{"formula": "InBiSrBaO6", "sg": "P42/nnm, #134", "xc": "r2SCAN", "mean Bader charge (Ba) [e]": 1.59, "mean Bader charge (Sr) [e]": 1.65, "mean Bader charge (Bi) [e]": 2.59, "mean Bader charge (In) [e]": 1.99, "mean Bader charge (O) [e]": -1.30}
{"formula": "Ga4AuSr2Ge3", "sg": "P-4m2, #115", "xc": "r2SCAN", "mean Bader charge (Sr) [e]": 1.42, "mean Bader charge (Au) [e]": -1.10, "mean Bader charge (Ga) [e]": 0.07, "mean Bader charge (Ge) [e]": -0.68}
{"formula": "UHo2Tl2Se6", "sg": "C2/m, #12", "xc": "r2SCAN+rVV10", "mean Bader charge (Tl) [e]": 0.60, "mean Bader charge (Ho) [e]": 1.88, "mean Bader charge (U) [e]": 1.98, "mean Bader charge (Se) [e]": -1.16}
{"formula": "In7Ga2Bi2", "sg": "C2/m", "xc": "r2SCAN", "mean Bader charge (In) [e]": 0.05, "mean Bader charge (Ga) [e]": -0.06, "mean Bader charge (Bi) [e]": -0.12}
{"formula": "Pb7TeBr12", "sg": "R-3, #148", "xc": "r2SCAN+rVV10", "mean Bader charge (Pb) [e]": 1.14, "mean Bader charge (Te) [e]": -0.81, "mean Bader charge (Br) [e]": -0.60}
{"formula": "Np2MnK2Se6", "sg": "C2/m, #12", "xc": "r2SCAN+rVV10", "mean Bader charge (K) [e]": 0.81, "mean Bader charge (Mn) [e]": 1.20, "mean Bader charge (Np) [e]": 1.92, "mean Bader charge (Se) [e]": -1.11}
{"formula": "Zn6AuRh", "sg": "Fmmm, #69", "xc": "r2SCAN", "mean Bader charge (Rh) [e]": -0.61, "mean Bader charge (Au) [e]": -0.76, "mean Bader charge (Zn) [e]": 0.23}
{"formula": "C8H4ClNO2Te", "sg": "P21/c, #14", "xc": "r2SCAN+rVV10", "mean Bader charge (C) [e]": 0.15, "mean Bader charge (H) [e]": 0.12, "mean Bader charge (O) [e]": -0.91, "mean Bader charge (N) [e]": -0.40, "mean Bader charge (Te) [e]": 1.18, "mean Bader charge (Cl) [e]": -0.61}
{"formula": "Zn3AuPdNiZr3", "sg": "P-6, #174", "xc": "r2SCAN", "mean Bader charge (Zr) [e]": 1.61, "mean Bader charge (Ni) [e]": -1.41, "mean Bader charge (Pd) [e]": -1.55, "mean Bader charge (Au) [e]": -1.31, "mean Bader charge (Zn) [e]": -0.19}
{"formula": "Ni5FeO10B2", "sg": "Pmc21, #26", "xc": "r2SCAN+U", "mean Bader charge (Ni) [e]": 1.38, "mean Bader charge (Fe) [e]": 1.92, "mean Bader charge (B) [e]": 2.41, "mean Bader charge (O) [e]": -1.36}
{"formula": "DyPt8P2", "sg": "C2/m", "xc": "r2SCAN", "mean Bader charge (Dy) [e]": 1.88, "mean Bader charge (Pt) [e]": -0.34, "mean Bader charge (P) [e]": 0.41}
{"formula": "KC2O2N7", "sg": "P21/c", "xc": "r2SCAN", "mean Bader charge (K) [e]": 0.89, "mean Bader charge (C) [e]": 1.47, "mean Bader charge (O) [e]": -0.51, "mean Bader charge (N) [e]": -0.40}
{"formula": "Cu3Er2TlS5", "sg": "Cmcm, #63", "xc": "r2SCAN", "mean Bader charge (Tl) [e]": 0.67, "mean Bader charge (Er) [e]": 1.91, "mean Bader charge (Cu) [e]": 0.47, "mean Bader charge (S) [e]": -1.18}
{"formula": "Pt5CoFe6", "sg": "Immm, #71", "xc": "r2SCAN", "mean Bader charge (Fe) [e]": 0.71, "mean Bader charge (Co) [e]": 0.05, "mean Bader charge (Pt) [e]": -0.86}
{"formula": "Sc4PdCu3", "sg": "P4/mmm", "xc": "r2SCAN", "mean Bader charge (Sc) [e]": 1.52, "mean Bader charge (Pd) [e]": -1.65, "mean Bader charge (Cu) [e]": -1.48}
{"formula": "ZrCdK2O4", "sg": "P2/m, #10", "xc": "r2SCAN", "mean Bader charge (K) [e]": 0.82, "mean Bader charge (Cd) [e]": 1.24, "mean Bader charge (Zr) [e]": 2.61, "mean Bader charge (O) [e]": -1.37}
{"formula": "Ir2MnGa", "sg": "P4/mmm", "xc": "r2SCAN", "mean Bader charge (Ir) [e]": -0.92, "mean Bader charge (Mn) [e]": 0.98, "mean Bader charge (Ga) [e]": 0.86}
{"formula": "ScLiTeS4", "sg": "Imma, #74", "xc": "r2SCAN", "mean Bader charge (Li) [e]": 0.90, "mean Bader charge (Sc) [e]": 1.88, "mean Bader charge (Te) [e]": 1.32, "mean Bader charge (S) [e]": -1.02}
{"formula": "Ga8Cu2Pd", "sg": "C2/m, #12", "xc": "r2SCAN", "mean Bader charge (Pd) [e]": -0.79, "mean Bader charge (Cu) [e]": -0.36, "mean Bader charge (Ga) [e]": 0.19}
{"formula": "C2H6ClN5O4", "sg": "P-1, #2", "xc": "r2SCAN+rVV10", "mean Bader charge (C) [e]": 1.73, "mean Bader charge (H) [e]": 0.51, "mean Bader charge (O) [e]": -1.06, "mean Bader charge (N) [e]": -1.12, "mean Bader charge (Cl) [e]": 3.33}
{"formula": "NH4PbI3", "sg": "Pnma, #62", "xc": "r2SCAN+rVV10", "mean Bader charge (N) [e]": -1.14, "mean Bader charge (H) [e]": 0.48, "mean Bader charge (Pb) [e]": 1.00, "mean Bader charge (I) [e]": -0.59}
{"formula": "Au4TiMg", "sg": "P4/mmm, #123", "xc": "r2SCAN", "mean Bader charge (Mg) [e]": 1.65, "mean Bader charge (Ti) [e]": 1.59, "mean Bader charge (Au) [e]": -0.81}
{"formula": "Nb3MnMg4N8", "sg": "R-3m, #166", "xc": "r2SCAN", "mean Bader charge (Mg) [e]": 1.72, "mean Bader charge (Mn) [e]": 1.47, "mean Bader charge (Nb) [e]": 2.27, "mean Bader charge (N) [e]": -1.90}
{"formula": "Fe2MgB4", "sg": "Immm, #71", "xc": "r2SCAN", "mean Bader charge (Mg) [e]": 1.68, "mean Bader charge (Fe) [e]": 0.52, "mean Bader charge (B) [e]": -0.68}